DFT results

We ran DFT-r2SCAN on trigonal CeYCu2Si2 (P-3m1) and found that its E_form is -0.69 eV atom⁻¹. We ran DFT-r2SCAN on Ta3Nb2Fe (Cmmm) (no spin) and found that its electronic density of states near the Fermi level (within about 0.4 eV) is 0.885 states/eV per atom and its ΔE relative to the FM-initialized calculation is 171.4 meV per Fe atom. We ran r²SCAN + spin-orbit coupling on electrons in Cu3AsO4 (I-42m) (remark: The undoped crystal's own electrons and holes change the coefficient by 10 μV/K or more up to 10²⁰ per cm³ at 300 K, up to 10²¹ at 600 K and up to 10²¹ at 900 K, and the second set's often at heavier doping and lower temperature too. Those values hang on the overlap, and on giving electrons and holes the same relaxation time. r2SCAN can close a real gap. HSE06 gives these bands a gap of 0.39 eV) and found that its Seebeck coefficient S at T = 900 K and doping concentration 1e+18 cm⁻³ is -66 uV/K, its Seebeck coefficient S at T = 900 K and doping concentration 1e+19 cm⁻³ is -66 uV/K, its Seebeck coefficient S at T = 900 K and doping concentration 1e+20 cm⁻³ is -66 uV/K and its Seebeck coefficient S at T = 900 K and doping concentration 1e+21 cm⁻³ is -63 uV/K. We ran DFT-r2SCAN on tetragonal Th2Zn (I4/mcm) and found that its shear modulus G is 31.4 GPa, its modulus of elasticity in tension is 81.8 GPa, its Poisson's ratio σ is 0.31, its theoretical density is 10.9 g/cc, its modulus of hydrostatic compression is 70.0 GPa and its Ranganathan–Ostoja-Starzewski anisotropy index is 0.28. When a (001)-oriented surface of tetragonal ditungsten boride (W2B) (I4/mcm) (terminated by 2 W, with B beneath) is calculated with DFT-r2SCAN, the work function Φ is 5.15 eV. When monoclinic Rb3Mn2PaO8 (C2) is calculated with r²SCAN+U, the distance to the convex hull is 157 meV per atom, the theoretical density is 4.88 g/cc and the formation energy per atom including spin-orbit coupling is -2.300 eV atom⁻¹. When a freestanding sheet of triclinic CdAlCl4 (P-1) (number of layers: 2) is calculated with HSE06+D3, the cleavage energy Ecl is 0.11 J/m^2. When cubic KYHfTiO6 (F-43m) is calculated with DFT-r2SCAN, the theoretical density is 5.968 g/cc, the ⟨dNN⟩ is 2.119 angstrom, the a is 7.943 angstrom and the ⟨dNN⟩ (Y site, 12-fold coordination) is 2.809 angstrom. When ScAlCO (R-3m) is calculated with DFT-r2SCAN, the average energy of the polar longitudinal-optic modes is 77 meV. When tetragonal In2SeS2 (I4_1md) is calculated with r²SCAN+rVV10, the first-neighbor distance r(In–S) is 2.47 angstrom and the first-neighbor distance r(In–Se) is 2.53 angstrom. We ran r²SCAN shifted to the HSE06 gap on rhombohedral Na3Cr3GeSe8 (R-3m) and found that its calculated onset energy in excess of the band gap Eg is 0.08 eV, its absorption threshold for vertical transitions at α = 10 μm⁻¹ is 2.16 eV, its direct absorption coefficient at 589 nm is 6.9 per μm and its theoretical maximum power conversion efficiency of a 0.5 μm thick solar cell from direct absorption is 17.0 %. We ran r²SCAN + spin-orbit coupling on hole-type charge carriers in rhombohedral Zr3Al4C6 (R-3m) (remark: The undoped crystal's own electrons and holes change the coefficient by 10 μV/K or more up to 10²¹ per cm³ at 300 K, up to 10²¹ at 600 K and up to 10²¹ at 900 K, and the second set's often at heavier doping and lower temperature too. Those values hang on the overlap, and on giving electrons and holes the same relaxation time. r2SCAN can close a real gap. HSE06 gives these bands no gap) and found that its Seebeck coefficient S at T = 300 K and doping concentration 1e+18 cm⁻³ is 2 uV/K, its Seebeck coefficient S at T = 300 K and doping concentration 1e+19 cm⁻³ is 2 uV/K, its Seebeck coefficient S at T = 300 K and doping concentration 1e+20 cm⁻³ is 3 uV/K and its Seebeck coefficient S at T = 300 K and doping concentration 1e+21 cm⁻³ is 5 uV/K. When orthorhombic Lu7YO12 (I2_12_12_1) is calculated with DFT-r2SCAN, the rms displacement u_rms of Lu along [100] at T = 298 K is 0.061 angstrom, the r.m.s. amplitude of vibration of lutetium parallel to the b axis at 298 K is 0.061 angstrom, the rms displacement of Lu along c at 298 K is 0.061 angstrom, the rms displacement u_rms of Y along [100] at T = 298 K is 0.061 angstrom, the r.m.s. amplitude of vibration of yttrium parallel to the b axis at 298 K is 0.061 angstrom and the rms displacement of Y along c at 298 K is 0.060 angstrom. We ran DFT-r2SCAN on In3Y2SbTe6 (Cm) and found that its longitudinal sound speed in the polycrystalline material is 2.596 km/s, its S-wave velocity of the polycrystalline material is 1.515 km/s and its ΘD (elastic) is 152.9 K. We ran r²SCAN+rVV10 on a (01-12)-oriented surface of rhombohedral bismuth antimonide (BiSb) (R3m) and found that its surface energy per unit area is 0.44 J/m^2. We ran DFT-HSE06 on cubic titanium trialuminide (biaxial ε∥ = +0.5%, (001) plane) and found that its cell volume per atom is 15.6 A^3/atom. When monoclinic manganese(II) iodate (Mn(IO3)2) (P2_1) is calculated with DFT-r2SCAN, the average spin moment per Mn atom including induced moments is 5 Bohr magnetons. We ran DFT-PBEsol on Au2PdSn (R3m) and found that its elastic constant C44 is -2.62 GPa, its direction-averaged Drude plasma frequency is 6.477 eV, its in-plane Drude plasma frequency is 6.361 eV, its unscreened plasma frequency along c is 6.702 eV, its ρ × λ (directional average) is 10.53 10⁻¹⁶ Ω m² and its (ρλ)_ab is 10.66 10⁻¹⁶ Ω m². When monoclinic Zn2GeN2 (Cm) is calculated with DFT-r2SCAN, the magnetization M is 0.00 μB/atom. When rhombohedral Pd3PtIn4 (R-3m) is calculated with DFT-r2SCAN, the avg. Bader vol. (Pd) is 18.3 Å^3, the avg. Bader vol. (Pt) is 21.6 Å^3 and the avg. Bader vol. (In) is 15.9 Å^3. When the V2O5 (001)/InSe (0001) [P6_3/mmc] interface is calculated with r²SCAN+rVV10, the ideal work of separation (W_sep) is 0.227 J/m^2, the minimum distance across the interface d_min is 3.02 angstrom and the potential step due to the interface dipole is 1.62 eV. When monoclinic AgAuH2F8 (C2/m) is calculated with r²SCAN+rVV10, the first-neighbor distance r(H–F) is 0.95 angstrom, the first-neighbor distance r(Au–F) is 1.91 angstrom and the first-neighbor distance r(Ag–F) is 2.38 angstrom. We ran DFT-r2SCAN on monoclinic Rb3Tl2PuO6 (C2/m) and found that its electron effective mass m* is 6.90 m_e. We ran r²SCAN with HSE06's shift on amorphous Sn54Zn23Zr14W9 oxide (remark: a learned potential made the glass) and found that its calculated Tauc gap energy ET is 3.223 eV and its real part of the refractive index at 633 nm is 2.067. When monoclinic Cr3SnO8 (P2) is calculated with PET-OMat-S (machine-learned potential), the Voigt–Reuss–Hill shear modulus is 90.22 GPa, the isotropic Young's modulus in the Voigt–Reuss–Hill (VRH) scheme is 230.9 GPa, the ν_VRH is 0.280, the longitudinal sound speed in the polycrystalline material is 7.476 km/s, the S-wave velocity of the polycrystalline material is 4.136 km/s and the ΘD (elastic) is 625.2 K. We ran a photovoltaic cell's simulation (drift-diffusion from r²SCAN+rVV10 and HSE06, with an input set by hand) on tetragonal HgZn3Se4 (I-42m) (light: lamp, lifetime: 1, gap: HSE06, bands: semilocal, shift: 0.18) (remark: with an input set by hand) and found that its PV cell efficiency (lamp illumination) is 31.3 %, its open-circuit voltage under lamp illumination is 0.87 V, its short-circuit current per unit incident power under lamp illumination is 460 mA/W and its fill factor (FF) under the lamp is 78 %. We ran r²SCAN+rVV10 on monoclinic CsAcSiSe4 (P2_1/m) and found that its number of electrons in occupied 5p states per Cs atom is 6.0, its normalized first moment of the occupied Cs 5p projected density of states about the VBM is -7.73 eV, its number of electrons in occupied 6d states per Ac atom is 1.7, its number of electrons in occupied 5f states per Ac atom is 0.4, its normalized first moment of the occupied Ac 5f projected density of states about the VBM is -2.04 eV and its number of electrons in occupied 3p states per Si atom is 2.3. We ran r²SCAN+U on NbVO4 (P2/c) (at 300 K) and found that its wavenumber below which modes carry 50% of the heat in a polycrystal with 100 nm grains is 121 cm-1 and its wavenumber below which modes carry 90% of the heat in a polycrystal with 100 nm grains is 307 cm-1. We ran HISS on BaB2PbO6 (R-3) and found that its wavenumber of the lowest-lying optical phonon at the Brillouin zone centre (negative if imaginary) is 85.99 cm-1. When tetragonal Y4TaN5 (I4) is calculated with DFT-r2SCAN, the real part of the dielectric function at 633 nm is -1.1 and the optical dielectric constant (imaginary part, 633 nm) is 1.5. We ran DFT-r2SCAN on Sr2TlInBr5Cl (P1) and found that its E_form is -1.92 eV atom⁻¹. When substitutional Eu on the Sr site (EuSr) in α-NaFeO2-type SrHfN2 is calculated with r²SCAN with HSE06 band edges, the unpaired electron number in the q = +1 state is 6 and the unpaired electron number in the q = 0 state is 7.